Calculated properties

According to PET-OMat-S (machine-learned potential), tetragonal CuNi2AuN (P4/mmm) has a volume of the conventional unit cell of 57.48 Å³, a number of formula units Z of 1 and a volume per atom of 11.50 Å³.
According to PET-OMat-S (machine-learned potential), hexagonal HfTiCu4Al2 (P-6m2) has a volume of the conventional unit cell of 117.4 Å³ and a number of atoms in the cell of 8.
According to r²SCAN, rock-salt barium polonide has a volume of the conventional unit cell of 373.4 Å³, a number of atoms in the cell of 8 and a volume per atom of 46.68 Å³.
According to r²SCAN, monoclinic Ca3Al2N4 (C2/c) has a volume of the conventional unit cell of 477.0 Å³ and a number of formula units Z of 4.
At the r²SCAN level, tetragonal ScGe2NbO8 (I-4) shows a volume of the conventional unit cell (24 atoms) of 240.6 Å³.
According to LDA, tetragonal SnSi2 (I-4m2) (remark: doubtful: it relaxed to a cell whose proportions differ from the given one's by over 8%) has a volume of the conventional unit cell (12 atoms) of 288.1 Å³.
According to rVV10, r-boron nitride has a volume of the conventional unit cell (hexagonal axes) of 54.39 Å³ and a number of formula units Z of 3.
At the PBEsol level, tetragonal Pb3AsClBr2 (P4/mmm) shows a volume of the conventional unit cell of 220.7 Å³ and a number of atoms in the cell of 7.
At the PET-MAD-S 1.6 (machine-learned potential) level, monoclinic NbAu6Ag (C2/m) shows a volume of the conventional unit cell of 282.0 Å³ and a number of atoms in the cell of 16.
At the PBE+U level, rhombohedral Fe3CrO6 (R3) shows a volume of the conventional unit cell (hexagonal axes) of 623.4 Å³ and a number of formula units Z of 6.
According to PBEsol, BaAlSiH (Cm) (remark: doubtful) has a volume of the conventional unit cell of 162.4 Å³ and a number of atoms in the cell of 8.
At the HSE06 level, monoclinic rubidium tungstate (C2/m) shows a volume of the conventional unit cell (Z = 4) of 589.7 Å³.
At the PBEsol level, monoclinic V4Pd4Ag3Au (C2) (remark: doubtful) shows a volume of the conventional unit cell (Z = 2) of 350.6 Å³.
At the HSE06 level, tetragonal SrPdCl4 (I4/mcm) shows a volume of the conventional unit cell of 619.6 Å³ and a number of atoms in the cell of 24.
According to r²SCAN, trigonal Zn4Zr3TiN8 (P3m1) has a volume of the conventional unit cell of 190.2 Å³ and a number of formula units Z of 1.
According to r2SCAN+U, cubic Sc3MoO6 (Ia-3) has a volume of the conventional unit cell of 960.8 Å³ and a number of atoms in the cell of 80.